Calculated properties

compound, symmetry, functional, result
ordered Sn0.25Ge0.75, P-4m2, LAK, conventional cell volume (4 atoms) 109.8 Å³
m-zirconium dioxide, -, rigid-ion Morse (force field), volume of the unit cell 141.6 Å³; number of formula units Z 4
AlSc4Mg3, P4/mmm, rVV10, cell volume V (Z = 1) 174.9 Å³; volume per atom 21.87 Å³
Pt2SnTiS8, C2/m, DFT-PBEsol, unit cell volume 489.3 Å³; number of formula units Z 2
Ti3NbO8, P2/m, SevenNet-l3i5 (machine-learned potential), volume of the conventional unit cell (Z = 1) 133.2 Å³; volume per atom 11.10 Å³
ordered NiGe0.25Si0.75, Amm2, DFT-r2SCAN, unit-cell volume (16 atoms) 188.4 Å³
BiTa2Ti, P4/nmm, DFT-r2SCAN, cell volume V 170.4 Å³; number of atoms in the cell 8; volume per atom 21.30 Å³
Ga2Zr, P6/mmm, PET-OMat-S (machine-learned potential), volume of the conventional unit cell 54.34 Å³; number of formula units Z 1
PbO, Fm-3m, LAK, cell volume (Z = 4) 150.2 Å³
ScBrI2, P21/m, DFT-r2SCAN, volume of the conventional unit cell (8 atoms) 332.1 Å³; volume per atom 41.51 Å³
Pd5VTe2, I4/mmm, DFT-PBEsol, volume of the unit cell (Z = 2) 289.9 Å³
Hg5S2Se3, Imm2, DFT-r2SCAN, cell volume V 561.7 Å³; number of formula units Z 2
Sc2Si4O11, P-1, MACE-MPA-0+D3(BJ) (machine-learned potential), unit cell volume (17 atoms) 246.3 Å³
matlockite-type barium chloride fluoride, -, BEEF-vdW, conventional cell volume 148.2 Å³; number of atoms in the cell 6
CuAuY, I4mm, DFT-r2SCAN, cell volume V (Z = 2) 115.7 Å³
CoAg2SiO4, I-42m, DFT-HSE06, unit-cell volume (Z = 2) 208.4 Å³
MnWNb2, Fm-3m, DFT-r2SCAN, unit cell volume 257.9 Å³; number of formula units Z 4
CsTa3TeSe2S3, Amm2, DFT-r2SCAN, volume of the conventional unit cell (Z = 4) 1143 Å³
In3CuSe5, P1, DFT-HSE06, cell volume (Z = 1) 249.0 Å³; volume per atom 27.67 Å³
La2ScAlO6, P4/mmm, DFT (LDA), cell volume (Z = 1) 116.4 Å³
NbTaSc6O2, Fm-3m, r²SCAN+rVV10, unit cell volume 685.8 Å³; number of formula units Z 4; volume per atom 17.15 Å³
AlFeF6, R-3, r²SCAN+U, unit cell volume (hexagonal axes) 279.1 Å³; number of formula units Z 3
K2ICl, P4/mmm, PET-OMat-S (machine-learned potential), volume of the conventional unit cell 161.2 Å³; number of formula units Z 1
RuPd4PtSi3, Amm2, N12, unit cell volume (18 atoms) 252.0 Å³